Simulation summary

Within SOGGA, InGa4AlSb6 (indium gallium aluminum antimonide) [P3m1, No. 156] (-4.5% uniaxial strain along [11-20], other dimensions held) is found to have a frequency of the lowest Γ-point optical mode (negative values denote imaginary frequencies) of 22.73 cm^-1. Within PET-OMAD-S (machine-learned potential), CsKNa2Cd4P4 [I4mm, No. 107] is found to have a frequency of the lowest Γ-point optical mode (negative values denote imaginary frequencies) of 57.34 cm^-1. AgCuAu2Sn2 [Cmme] was studied in PBEsol, where its frequency of the lowest Γ-point optical mode (negative values denote imaginary frequencies) equals 24.69 cm^-1. VRuCoSi3 [R3m] (-1% biaxial strain in the (0001) plane) was studied in SevenNet-0 (machine-learned potential), where its frequency of the lowest Γ-point optical mode (negative values denote imaginary frequencies) equals 74.91 cm^-1. LaHI2 [P6_3/mmc, No. 194] was studied in optB88-vdW, where its frequency of the lowest Γ-point optical mode (negative values denote imaginary frequencies) equals 15.47 cm^-1. KGaO2 [Pna21] (on the lattice of KAlO2) was studied in HSE06, where its frequency of the lowest Γ-point optical mode (negative values denote imaginary frequencies) equals 58.15 cm^-1. Within r²SCAN+D3(BJ), HfMoS3Te [P3m1] (at 4 GPa) is found to have a frequency of the lowest Γ-point optical mode (negative values denote imaginary frequencies) of 32.49 cm^-1. Within r2SCAN, Mg2YNbO6 [R3] is found to have a frequency of the lowest Γ-point optical mode (negative values denote imaginary frequencies) of 173.6 cm^-1, an average ε∞ of 4.029, a n_avg (long-wavelength limit, mean over directions) of 2.007 and a birefringence n∥ − n⊥ relative to the optic axis of -0.047. ZrTaC (zirconium tantalum carbide) [R3m, No. 160] was studied in SevenNet-l3i5 (machine-learned potential), where its frequency of the lowest Γ-point optical mode (negative values denote imaginary frequencies) equals 134.5 cm^-1. Within LDA, Bi4Se4Br3Cl [Cm, No. 8] is found to have a frequency of the lowest Γ-point optical mode (negative values denote imaginary frequencies) of 22.51 cm^-1. Within PET-MAD-S 1.6 (machine-learned potential), LiAgIn2Se3Te [P1] is found to have a frequency of the lowest Γ-point optical mode (negative values denote imaginary frequencies) of 38.44 cm^-1. Within HSE06+D3, ordered GaTe0.5S0.5 [P6_3mc, No. 186] (+1.6% biaxial strain in the (0001) plane) is found to have a frequency of the lowest Γ-point optical mode (negative values denote imaginary frequencies) of 13.60 cm^-1.